DFT results

According to DFT (r2SCAN), Zr2Ti3Ge4 (space group Pnma) has a volume of the conventional unit cell of 614.2 Å³ and a number of formula units Z of 4.
At the PET-MAD-S 1.6 (machine-learned potential) level, Mo2O3 (space group R-3c) shows a cell volume V (hexagonal axes) of 312.3 Å³ and a number of atoms in the cell of 30.
According to MACE-MPA-0+D3(BJ) (machine-learned potential), triclinic Ca2 Mo1 N3 (space group P-1) has a unit-cell volume (12 atoms) of 173.2 Å³ and a volume per atom of 14.44 Å³.
According to r²SCAN+rVV10, triclinic N2 O5 Zr1 (space group P-1) has a conventional cell volume of 846.1 Å³ and a number of atoms in the cell of 64.
According to r²SCAN+rVV10, orthorhombic Co3 Cr2 Mo1 Ta6 (space group Immm) has a unit cell volume (24 atoms) of 353.5 Å³.
According to DFT (r2SCAN), LaCo2Al9 (space group P6/mmm) has a volume of the unit cell of 204.6 Å³ and a number of atoms in the cell of 12.
At the EAM (force field) level, tetragonal Al1 Cu2 Ti1 (space group P4mm) shows a unit cell volume of 58.76 Å³, a number of atoms in the cell of 4 and a volume per atom of 14.69 Å³.
At the DFT (r2SCAN) level, tetragonal Al4 Cu1 Pt1 (space group P4/mmm) shows a cell volume V (Z = 1) of 98.70 Å³ and a volume per atom of 16.45 Å³.
At the MACE-MPA-0 (machine-learned potential) level, Y4O4TeSe (space group Cmmm) shows a unit cell volume of 372.1 Å³ and a number of atoms in the cell of 20.
According to DFT (r2SCAN), cubic Cu1 Pt1 Sc1 Sn1 (space group F-43m) has a unit-cell volume (Z = 4) of 271.6 Å³.
According to PET-OMat-S (machine-learned potential), trigonal Au1 Bi3 Cu2 (space group P-3m1) has a unit cell volume of 280.8 Å³ and a number of formula units Z of 2.
At the DFT (PBE) level, hexagonal B2 Co3 Nb1 (space group P6/mmm) shows a volume of the conventional unit cell of 59.52 Å³ and a number of atoms in the cell of 6.
At the DFT (PBE) level, Ni5Ga3Ge2 (space group Cmcm) shows a cell volume V of 528.4 Å³ and a number of atoms in the cell of 40.
According to Stillinger-Weber (force field), trigonal Cd1 Hg1 Se1 Te1 (space group P3m1) has a cell volume of 123.6 Å³, a number of formula units Z of 1 and a volume per atom of 30.89 Å³.
At the MACE-MPA-0 (machine-learned potential) level, hexagonal Al3 Ge2 Lu3 Ni1 (space group P-62m) shows a volume of the conventional unit cell (9 atoms) of 164.8 Å³.
According to non-SCC DFTB (tight binding), monoclinic C1 Si1 (space group Cm) (remark: doubtful: it relaxed to a cell whose proportions differ from the given one's by over 8%) has a unit cell volume of 235.8 Å³ and a number of formula units Z of 10.
According to DFT (r2SCAN), Mn3Fe8Si5 (space group Pm-3m) has a unit cell volume (16 atoms) of 169.9 Å³ and a volume per atom of 10.62 Å³.
At the rev-vdW-DF2 level, rhombohedral Bi1 Ge2 Sb1 Se5 (space group R3m) shows a cell volume V (hexagonal axes) of 709.8 Å³ and a number of formula units Z of 3.
At the DFT (PBE) level, tetragonal Mg1 Sn1 Te2 (space group P4/mmm) shows a unit-cell volume (4 atoms) of 120.1 Å³.
According to r²SCAN+U+rVV10, orthorhombic Cr1 O3 Tl1 (space group Pnma) has a unit-cell volume (Z = 4) of 219.8 Å³ and a volume per atom of 10.99 Å³.
According to rev-vdW-DF2, hexagonal B2 N1 Sb1 (space group P-6m2) has a conventional cell volume (Z = 1) of 62.81 Å³.
At the DFT (PBE) level, NbGa3 (space group I4/mmm) shows a conventional cell volume of 128.7 Å³, a number of formula units Z of 2 and a volume per atom of 16.08 Å³.
At the DFT (PBEsol) level, orthorhombic Cd1 Hg1 S2 (space group Pca21) shows a unit cell volume of 402.6 Å³ and a number of formula units Z of 4.
At the DFT (r2SCAN) level, TlAgMnSnBr6 (space group R3) shows a unit cell volume (hexagonal axes) of 937.2 Å³ and a number of atoms in the cell of 30.
According to PET-OMAD-S (machine-learned potential), orthorhombic ordered Al0.5In0.25Ga0.25Te (space group I222) has a conventional cell volume of 437.6 Å³, a number of atoms in the cell of 16 and a volume per atom of 27.35 Å³.
At the DFT (r2SCAN) level, Y4Pd2Zn (space group R-3m) shows a volume of the conventional unit cell (hexagonal axes, Z = 3) of 510.1 Å³.
At the r²SCAN+rVV10 level, cubic Pd1 Yb1 (space group P213) shows a volume of the conventional unit cell of 167.4 Å³ and a number of formula units Z of 4.
At the DFT (PBEsol) level, cubic Co8 Li1 Si4 Ti3 (space group Pm-3m) shows a cell volume V (Z = 1) of 177.4 Å³.
At the DFT (LDA) level, tetragonal Mg1 O6 Sn5 (space group P4mm) shows a volume of the unit cell of 201.8 Å³ and a number of formula units Z of 1.
According to SevenNet-0+D3(BJ) (machine-learned potential), rhombohedral Ba1 Cl1 Pb1 (space group R-3m) has a volume of the unit cell (hexagonal axes, 18 atoms) of 632.3 Å³.
At the DFT (PBE) level, monoclinic Hf1 S8 Sn1 Zr2 (space group C2/m) shows a unit cell volume (Z = 2) of 577.4 Å³.
According to DFT (r2SCAN), Ca9Sb2As4O2 (space group I4/m) has a unit cell volume (34 atoms) of 861.2 Å³ and a volume per atom of 25.33 Å³.